Calculations on amorphous Zr0.77Ti0.23O2 with r²SCAN+rVV10 (remark: a learned potential made the glass) yield a specific heat capacity in the harmonic approximation at 100 K of 0.181 J/g·K, a specific heat capacity in the harmonic approximation at 150 K of 0.294 J/g·K, a specific heat capacity in the harmonic approximation at 200 K of 0.382 J/g·K, a specific heat capacity in the harmonic approximation at 250 K of 0.447 J/g·K, a specific heat capacity in the harmonic approximation at 300 K of 0.495 J/g·K and a specific heat capacity in the harmonic approximation at 400 K of 0.555 J/g·K.

Calculations on La2ScAl2 (P4/mbm) with r2SCAN meta-GGA yield a magnetization M of 0.0 Bohr magnetons per atom.

With DFT-LDA, we obtain for Li4SnS4 (lithium orthothiostannate) (I-42m, tetragonal) an E_f of -1.0 eV/atom.

With r2SCAN meta-GGA, we obtain for Pt9Sc2Zr (P4/mmm, tetragonal) a first-neighbor distance r(Sc–Pt) of 2.80 Å, a distance between nearest platinum atoms of 2.82 Å and a first-neighbor distance r(Zr–Pt) of 2.82 Å.

With r2SCAN meta-GGA, we obtain for YAlS3 (Pnma) a 44 component of the elastic stiffness tensor in Voigt notation of 33.9 GPa, a 55 component of the elastic stiffness tensor in Voigt notation of 46.8 GPa and a 66 component of the elastic stiffness tensor in Voigt notation of 62.1 GPa.

With r²SCAN+rVV10, we obtain for C12H10BiI3N2 (P-1, triclinic) a shear modulus G of 8.1 GPa, a Young modulus of 20.9 GPa, a lateral contraction ratio ν of 0.29, a density of 3.08 g/cm^3, a bulk modulus of elasticity of 10.9 GPa and a universal anisotropy factor AU of 13.

Calculations on C3HfTi2 (P-3m1, trigonal) with r2SCAN meta-GGA yield a volume of 11 Å³ per atom.

Calculations on Eu2Pb (Pnma) with r2SCAN meta-GGA yield a logarithmic volume derivative of the magnetic moment of -0.03 and a bulk modulus of elasticity of 19.5 GPa.

Calculations on Au2Sc (I4/mmm, tetragonal) with r2SCAN meta-GGA yield a superconducting transition temperature for μ* = 0.10 of 0.00 K and a superconducting transition temperature for μ* = 0.16 of 0.00 K.

With r2SCAN meta-GGA, we obtain for BBi2Sc6 (Fm-3m, cubic) an E_f of -0.5 eV/atom.

With r2SCAN meta-GGA, we obtain for Ga3Ge2Mg8 (Cmmm, orthorhombic) a 11 component of the elastic stiffness tensor in Voigt notation of 96.8 GPa, a 12 component of the elastic stiffness tensor in Voigt notation of 27.0 GPa, a 13 component of the elastic stiffness tensor in Voigt notation of 30.3 GPa, a 22 component of the elastic stiffness tensor in Voigt notation of 98.7 GPa, a 23 component of the elastic stiffness tensor in Voigt notation of 30.3 GPa and a 33 component of the elastic stiffness tensor in Voigt notation of 89.4 GPa.

Calculations on columbite-type tin(IV) oxide with GGA-PBEsol yield a strong-absorption onset (α = 10 μm⁻¹) of 3.409 eV, a R at 589 nm of 15.38 %, a n(589 nm) of 2.274, a k at 589 nm of 0.175, a n(193 nm) of 2.248 and a k at 193 nm of 0.741. Experimentally, SnO2 (rutile, P42/mnm) has a refractive index of 2.006.

Calculations on CoCu2O5Si(11-1) surface (C2/m, monoclinic) (terminated by half a layer of Cu over Cu and O, from the bulk band edges) with r²SCAN+U yield a surface electron affinity of 4.8 eV.

Calculations on R-3c Al2O3(01-12) on I-42d CuInSe2(101) with r²SCAN+rVV10 yield a work of separation W_sep of 0.459 J m-2, a shortest interatomic distance across the interface of 2.22 Å and an interfacial dipole energy of -0.941 eV.

With r2SCAN meta-GGA, we obtain for a MoIr contact to c-BN(001) an interface energy of 4.01 J m-2.

Calculations on Ca2NaO4Tl (Imma, orthorhombic) with r²SCAN shifted to the HSE06 gap yield a long-wavelength index of refraction of 2.03, an ion-clamped dielectric constant of 4.10, a n(589 nm) of 2.11, a long-wavelength Δn of 0.118, a birefringence at 589 nm of 0.136 and a V-number of 14.

Calculations on Ga4InO15Sc3TiZn (C2/m, monoclinic) with r2SCAN meta-GGA yield a density of 4.98 g/cm^3 and a cohesive energy Ec of 5.68 eV/atom.

With r2SCAN meta-GGA, we obtain for AlLaMg (P63/mmc, hexagonal) an average volume of lanthanum atoms by Bader partitioning of 26.4 Å3, an average volume of magnesium atoms by Bader partitioning of 12.6 Å3 and an average volume of aluminum atoms by Bader partitioning of 40.0 Å3.

Calculations on Ge3LaTi (P63/mmc, hexagonal) with r2SCAN meta-GGA yield a volume-normalised absorption cross-section of a small spherical particle in water over 400–700 nm of 10 μm²/μm³ and a volume-normalised absorption cross-section of a small spherical particle in water over 700–1350 nm of 4.5 μm²/μm³.

Calculations on Co3NZn (Pm-3m, cubic) with r2SCAN meta-GGA yield a bulk modulus B0 of 218 GPa.

Calculations on Co7Pt(111) surface (Fm-3m, cubic) with r2SCAN meta-GGA yield a surface energy per unit area of 2.1 J m-2.

With r2SCAN meta-GGA, we obtain for Ba2Fe2LiN3(110) surface (C2/c, monoclinic) (terminated by N over Fe, from the bulk band edges) a surface ionization potential of 2.1 eV.

With r2SCAN meta-GGA, we obtain for AsHfNi2 (P63/mmc, hexagonal) an unscreened intraband plasma energy of 3.65 eV, a minimum unscreened plasma energy over polarizations of 2.79 eV, an energy of the lowest plasmon mode of 19.27 eV, an absorptance averaged over the solar spectrum in the opaque limit of 52 %, a light transmittance τv of a 10 nm layer of 27 % and a width of the photon-energy range with hyperbolic dispersion of 0.00 eV.

With r²SCAN shifted to the HSE06 gap, we obtain for CdReO4F (C2/m) a direct absorption edge (α = 1 μm⁻¹) of 5.43 eV, a theoretical absorption onset energy minus bandgap of 0.11 eV, a direct absorption edge (α = 10 μm⁻¹) of 5.58 eV, an absorption coefficient at 589 nm from direct transitions of 0.00 per μm and an ideal PCE at 0.5 μm absorber thickness (direct transitions only) of 0.0 %.